First-principles data

| formula | space group | functional | result |
|---|---|---|---|
| orthorhombic C5 Y4 | No. 55 | DFT (r2SCAN) | energy above the hull (EAH) 0.0 meV per atom; E_coh 6.53 eV per atom; total DOS at the Fermi energy 0.35 per eV per atom; band value of the electronic specific heat coefficient 7.38 mJ/(mol K²); volumetric mass density 4.77 g/cm3 |
| cubic Sn1 Zn1 Zr6 | No. 200 | DFT (r2SCAN) | energy above the hull (EAH) 44 meV per atom; E_coh 5.11 eV per atom; total DOS at the Fermi energy 1.02 per eV per atom; band value of the electronic specific heat coefficient 19.20 mJ/(mol K²); volumetric mass density 7.03 g/cm3; E_form (SOC) -0.251 eV per atom |
| trigonal Ge1 Ru1 V1 | No. 164 | DFT (r2SCAN) | energy above the hull (EAH) 72 meV per atom; E_coh 5.30 eV per atom; total DOS at the Fermi energy 0.64 per eV per atom; band value of the electronic specific heat coefficient 4.53 mJ/(mol K²); volumetric mass density 9.11 g/cm3 |
| Ca3Ga4Ge2 | P-62m | DFT (r2SCAN) | energy above the hull (EAH) 76 meV per atom; E_coh 3.36 eV per atom; total DOS at the Fermi energy 0.36 per eV per atom; band value of the electronic specific heat coefficient 7.56 mJ/(mol K²); volumetric mass density 4.73 g/cm3 |
| orthorhombic Au13 Pd3 | No. 38 | DFT (r2SCAN) | energy above the hull (EAH) 6 meV per atom; E_coh 3.61 eV per atom; total DOS at the Fermi energy 0.30 per eV per atom; band value of the electronic specific heat coefficient 11.4 mJ/(mol K²); volumetric mass density 17.58 g/cm3; E_form (SOC) -0.070 eV per atom |
| tetragonal In3 Pd1 Rh2 | No. 123 | DFT (r2SCAN) | energy above the hull (EAH) 9 meV per atom; E_coh 4.22 eV per atom; total DOS at the Fermi energy 0.41 per eV per atom; band value of the electronic specific heat coefficient 5.76 mJ/(mol K²); volumetric mass density 10.83 g/cm3 |
| ScIr2In | P4/mmm | DFT (r2SCAN) | energy above the hull (EAH) 0.0 meV per atom; E_coh 5.90 eV per atom; total DOS at the Fermi energy 0.19 per eV per atom; band value of the electronic specific heat coefficient 1.84 mJ/(mol K²); volumetric mass density 13.69 g/cm3; E_form (SOC) -0.707 eV per atom |
| CrRu3Ga2 | P4/mmm | DFT (r2SCAN) | energy above the hull (EAH) 24 meV per atom; E_coh 4.91 eV per atom; total DOS at the Fermi energy 0.60 per eV per atom; band value of the electronic specific heat coefficient 8.52 mJ/(mol K²); volumetric mass density 10.27 g/cm3 |
| Mn2RhTe6 | P-31m | r²SCAN+rVV10 | energy above the hull (EAH) 26 meV per atom; E_coh 3.49 eV per atom; total DOS at the Fermi energy 0.25 per eV per atom; band value of the electronic specific heat coefficient 5.31 mJ/(mol K²); volumetric mass density 7.03 g/cm3; E_form (SOC) -0.408 eV per atom |
| monoclinic As4 Hf2 Sc1 Y1 | No. 10 | DFT (r2SCAN) | energy above the hull (EAH) 26 meV per atom; E_coh 5.45 eV per atom; total DOS at the Fermi energy 0.40 per eV per atom; band value of the electronic specific heat coefficient 7.52 mJ/(mol K²); volumetric mass density 7.82 g/cm3; E_form (SOC) -1.406 eV per atom |
| SrPt4Ga6 | P-6m2 | DFT (r2SCAN) | energy above the hull (EAH) 8 meV per atom; E_coh 4.54 eV per atom; total DOS at the Fermi energy 0.38 per eV per atom; band value of the electronic specific heat coefficient 9.8 mJ/(mol K²); volumetric mass density 11.19 g/cm3; E_form (SOC) -0.747 eV per atom |
| tetragonal B2 Ni9 Si4 | No. 121 | DFT (r2SCAN) | energy above the hull (EAH) 0.0 meV per atom; E_coh 5.32 eV per atom; total DOS at the Fermi energy 0.33 per eV per atom; band value of the electronic specific heat coefficient 11.7 mJ/(mol K²); volumetric mass density 7.25 g/cm3 |
| tetragonal Au1 Cu2 Pt1 | No. 123 | DFT (r2SCAN) | energy above the hull (EAH) 0.0 meV per atom; E_coh 4.36 eV per atom; total DOS at the Fermi energy 0.32 per eV per atom; band value of the electronic specific heat coefficient 2.96 mJ/(mol K²); volumetric mass density 15.44 g/cm3; E_form (SOC) -0.130 eV per atom |
| orthorhombic Ba2 Cu3 O6 | No. 69 | DFT (r2SCAN) | energy above the hull (EAH) 67 meV per atom; E_coh 4.52 eV per atom; total DOS at the Fermi energy 0.57 per eV per atom; band value of the electronic specific heat coefficient 14.6 mJ/(mol K²); volumetric mass density 5.55 g/cm3 |
| orthorhombic Al1 B2 Ni6 | No. 71 | DFT (r2SCAN) | energy above the hull (EAH) 68 meV per atom; E_coh 5.21 eV per atom; total DOS at the Fermi energy 0.41 per eV per atom; band value of the electronic specific heat coefficient 8.73 mJ/(mol K²); volumetric mass density 7.75 g/cm3 |
| tetragonal Pt2 Rh1 Ta1 | No. 123 | DFT (r2SCAN) | energy above the hull (EAH) 28 meV per atom; E_coh 6.91 eV per atom; total DOS at the Fermi energy 0.19 per eV per atom; band value of the electronic specific heat coefficient 1.76 mJ/(mol K²); volumetric mass density 18.41 g/cm3; E_form (SOC) -0.718 eV per atom |
| cubic Cu2 Hf1 Mg1 | No. 225 | DFT (r2SCAN) | energy above the hull (EAH) 9 meV per atom; E_coh 4.11 eV per atom; total DOS at the Fermi energy 0.40 per eV per atom; band value of the electronic specific heat coefficient 3.80 mJ/(mol K²); volumetric mass density 8.76 g/cm3; E_form (SOC) -0.145 eV per atom |
| rhombohedral Ba1 Sn3 Zn3 | No. 166 | DFT (r2SCAN) | energy above the hull (EAH) 125 meV per atom; E_coh 2.54 eV per atom; total DOS at the Fermi energy 0.37 per eV per atom; band value of the electronic specific heat coefficient 6.09 mJ/(mol K²); volumetric mass density 6.24 g/cm3; E_form (SOC) -0.219 eV per atom |
| tetragonal Cr1 Pd5 Sb1 | No. 123 | DFT (r2SCAN) | energy above the hull (EAH) 25 meV per atom; E_coh 4.08 eV per atom; total DOS at the Fermi energy 0.53 per eV per atom; band value of the electronic specific heat coefficient 8.82 mJ/(mol K²); volumetric mass density 10.07 g/cm3; E_form (SOC) -0.284 eV per atom |
| orthorhombic C2 Hf3 N1 | No. 71 | DFT (r2SCAN) | energy above the hull (EAH) 0.0 meV per atom; E_coh 7.95 eV per atom; total DOS at the Fermi energy 0.17 per eV per atom; band value of the electronic specific heat coefficient 2.46 mJ/(mol K²); volumetric mass density 13.01 g/cm3; E_form (SOC) -1.425 eV per atom |
| orthorhombic Eu1 Nb4 O12 Sr1 | No. 38 | DFT (r2SCAN) | energy above the hull (EAH) 77 meV per atom; E_coh 6.60 eV per atom; total DOS at the Fermi energy 0.27 per eV per atom; band value of the electronic specific heat coefficient 11.3 mJ/(mol K²); volumetric mass density 5.43 g/cm3 |
| YPdAuSi2 | I-4m2 | DFT (r2SCAN) | energy above the hull (EAH) 0.0 meV per atom; E_coh 5.00 eV per atom; total DOS at the Fermi energy 0.29 per eV per atom; band value of the electronic specific heat coefficient 3.40 mJ/(mol K²); volumetric mass density 8.47 g/cm3; E_form (SOC) -0.819 eV per atom |
| rhombohedral Cu6 Rh1 | No. 166 | DFT (r2SCAN) | energy above the hull (EAH) 38 meV per atom; E_coh 4.08 eV per atom; total DOS at the Fermi energy 0.31 per eV per atom; band value of the electronic specific heat coefficient 5.18 mJ/(mol K²); volumetric mass density 9.67 g/cm3 |
| rhombohedral Al4 Ce1 Ge2 Pt1 | No. 166 | DFT (r2SCAN) | energy above the hull (EAH) 0.0 meV per atom; E_coh 4.72 eV per atom; total DOS at the Fermi energy 0.26 per eV per atom; band value of the electronic specific heat coefficient 4.88 mJ/(mol K²); volumetric mass density 6.04 g/cm3; E_form (SOC) -0.748 eV per atom |
| monoclinic N1 S5 Zr4 | No. 12 | DFT (r2SCAN) | energy above the hull (EAH) 101 meV per atom; E_coh 6.03 eV per atom; total DOS at the Fermi energy 0.25 per eV per atom; band value of the electronic specific heat coefficient 6.0 mJ/(mol K²); volumetric mass density 4.69 g/cm3 |
| Cu3ZnF7 | R3m | DFT (r2SCAN) | energy above the hull (EAH) 159 meV per atom; E_coh 3.55 eV per atom; total DOS at the Fermi energy 0.38 per eV per atom; band value of the electronic specific heat coefficient 9.9 mJ/(mol K²); volumetric mass density 4.22 g/cm3 |
| cubic Ag2 Hf1 In1 | No. 225 | DFT (r2SCAN) | energy above the hull (EAH) 80 meV per atom; E_coh 3.67 eV per atom; total DOS at the Fermi energy 0.33 per eV per atom; band value of the electronic specific heat coefficient 3.12 mJ/(mol K²); volumetric mass density 11.13 g/cm3; E_form (SOC) -0.048 eV per atom |
| hexagonal As1 Se3 Ta3 | No. 176 | DFT (r2SCAN) | energy above the hull (EAH) 0.0 meV per atom; E_coh 5.71 eV per atom; total DOS at the Fermi energy 0.35 per eV per atom; band value of the electronic specific heat coefficient 5.74 mJ/(mol K²); volumetric mass density 9.47 g/cm3; E_form (SOC) -0.811 eV per atom |
| monoclinic Sn3 Zr2 | No. 12 | DFT (r2SCAN) | energy above the hull (EAH) 99 meV per atom; E_coh 4.63 eV per atom; total DOS at the Fermi energy 0.38 per eV per atom; band value of the electronic specific heat coefficient 4.45 mJ/(mol K²); volumetric mass density 7.76 g/cm3; E_form (SOC) -0.400 eV per atom |
| triclinic Au4 Pd7 Sc1 | No. 2 | DFT (r2SCAN) | energy above the hull (EAH) 13 meV per atom; E_coh 4.24 eV per atom; total DOS at the Fermi energy 0.33 per eV per atom; band value of the electronic specific heat coefficient 9.2 mJ/(mol K²); volumetric mass density 13.63 g/cm3; E_form (SOC) -0.376 eV per atom |
| orthorhombic Al1 Ca2 Cu2 | No. 71 | DFT (r2SCAN) | energy above the hull (EAH) 0.0 meV per atom; E_coh 3.34 eV per atom; total DOS at the Fermi energy 0.41 per eV per atom; band value of the electronic specific heat coefficient 4.85 mJ/(mol K²); volumetric mass density 3.70 g/cm3 |
| monoclinic Ni1 Pd2 Te6 | No. 12 | r²SCAN+rVV10 | energy above the hull (EAH) 6 meV per atom; E_coh 3.51 eV per atom; total DOS at the Fermi energy 0.47 per eV per atom; band value of the electronic specific heat coefficient 9.99 mJ/(mol K²); volumetric mass density 8.01 g/cm3; E_form (SOC) -0.304 eV per atom |